Calculated properties

* ZrCoH3 in Cmcm: GGA-PBE cell volume V (Z = 4) 158.2 Å³
* LiPt2 in Fd-3m, cubic: r2SCAN meta-GGA unit cell volume 402.0 Å³, number of formula units Z 8, volume per atom 16.75 Å³
* H15Hf2Sc6 in Imm2, orthorhombic: r2SCAN meta-GGA volume of the conventional unit cell (46 atoms) 425.0 Å³
* CSi13 in I-4m2, tetragonal: HSE06 hybrid DFT unit cell volume (28 atoms) 517.6 Å³, volume per atom 18.49 Å³
* Ge3Sn5 in P-43m, cubic: GGA-PBE volume of the unit cell 254.3 Å³, number of formula units Z 1
* HfSSe in R3m, rhombohedral: vdW-DF-cx unit-cell volume (hexagonal axes) 213.9 Å³, number of atoms in the cell 9, volume per atom 23.77 Å³
* Sc2H2FBr3 in P3m1: PET-MAD-S 1.6+D3(BJ) (machine-learned potential) volume of the conventional unit cell (8 atoms) 133.7 Å³
* Cu2HgGeS4 in Ama2: r2SCAN meta-GGA conventional cell volume 649.6 Å³, number of formula units Z 4